Calculated properties

ordered Ti₃In₀.₅Ga₀.₅ (P6̄m2) / r²SCAN / electrons per atom (filled shells, Ga 4s) 1.2 / band centre from the Fermi level (filled shells, Ga 4s) -6.67 eV / electrons per atom (filled shells, Ga 4p) 2.7 / band centre from the Fermi level (filled shells, Ga 4p) -2.36 eV
Al₂₁Pd₈ (I4₁/a) / r²SCAN / electrons per atom (filled shells, Pd 4d) 9.3 / band centre from the Fermi level (filled shells, Pd 4d) -4.78 eV / electrons per atom (filled shells, Al 3p) 2.1 / band centre from the Fermi level (filled shells, Al 3p) -4.31 eV
Mn₄O₇F (Pc) / r2SCAN+U / electrons per atom (filled shells, Mn 3d) 4.8 / band centre from the Fermi level (filled shells, Mn 3d) -4.98 eV / electrons per atom (filled shells, O 2p) 4.9 / band centre from the Fermi level (filled shells, O 2p) -4.13 eV / electrons per atom (filled shells, F 2p) 5.6 / band centre from the Fermi level (filled shells, F 2p) -6.31 eV
YNa₂Cl₅ (Cmcm) / r2SCAN+rVV10 / electrons per atom (filled shells, Y 4d) 1.6 / electrons per atom (filled shells, Cl 3p) 5.6 / band centre from the valence band top (filled shells, Cl 3p) -1.31 eV
Sc3ZnGa3 (C2/m) / r²SCAN / electrons per atom (filled shells, Sc 3d) 1.8 / band centre from the Fermi level (filled shells, Sc 3d) -1.51 eV / electrons per atom (filled shells, Zn 3d) 9.9 / band centre from the Fermi level (filled shells, Zn 3d) -7.66 eV / electrons per atom (filled shells, Ga 4s) 1.2 / band centre from the Fermi level (filled shells, Ga 4s) -6.61 eV
Cs6AuCl5 (C2/m) / r2SCAN+rVV10 / electrons per atom (filled shells, Cs 5p) 6.0 / band centre from the valence band top (filled shells, Cs 5p) -7.14 eV / electrons per atom (filled shells, Au 5d) 10 / band centre from the valence band top (filled shells, Au 5d) -1.02 eV / electrons per atom (filled shells, Cl 3p) 5.8 / band centre from the valence band top (filled shells, Cl 3p) -1.57 eV
K₄B₁₀O₁₉H₄ (C2/c) / r²SCAN / electrons per atom (filled shells, O 2p) 4.9 / band centre from the valence band top (filled shells, O 2p) -3.05 eV
C22H24CdCl2N8O2S2 (P-1) / r2SCAN+rVV10 / electrons per atom (filled shells, N 2p) 3.3 / band centre from the valence band top (filled shells, N 2p) -4.75 eV / electrons per atom (filled shells, H 1s) 0.7 / band centre from the valence band top (filled shells, H 1s) -5.54 eV / electrons per atom (filled shells, S 3p) 3.7 / band centre from the valence band top (filled shells, S 3p) -3.81 eV
PuYbSi₂O₇ (C2) / r2SCAN+U / electrons per atom (filled shells, Yb 5d) 1.0 / band centre from the valence band top (filled shells, Yb 5d) -5.10 eV / electrons per atom (filled shells, Yb 4f) 13.2 / band centre from the valence band top (filled shells, Yb 4f) -1.58 eV / electrons per atom (filled shells, Pu 6d) 1.2 / band centre from the valence band top (filled shells, Pu 6d) -5.30 eV
LaAg8Sn3 (P3m1) / r²SCAN / electrons per atom (filled shells, La 5d) 2.3 / band centre from the Fermi level (filled shells, La 5d) -2.82 eV / electrons per atom (filled shells, La 4f) 0.2 / band centre from the Fermi level (filled shells, La 4f) -2.15 eV / electrons per atom (filled shells, Ag 4d) 9.8 / band centre from the Fermi level (filled shells, Ag 4d) -5.06 eV
AlIn₂Y (P4/mmm) / r²SCAN / electrons per atom (filled shells, Y 4d) 2.5 / band centre from the Fermi level (filled shells, Y 4d) -2.33 eV / electrons per atom (filled shells, In 5s) 1.1 / band centre from the Fermi level (filled shells, In 5s) -5.84 eV / electrons per atom (filled shells, In 5p) 2.0 / band centre from the Fermi level (filled shells, In 5p) -3.30 eV
IrFe₂Si (P4mm) / r²SCAN / electrons per atom (filled shells, Fe 3d) 6.8 / band centre from the Fermi level (filled shells, Fe 3d) -2.82 eV / electrons per atom (filled shells, Ir 5d) 8.1 / band centre from the Fermi level (filled shells, Ir 5d) -3.94 eV / electrons per atom (filled shells, Si 3p) 2.9 / band centre from the Fermi level (filled shells, Si 3p) -5.55 eV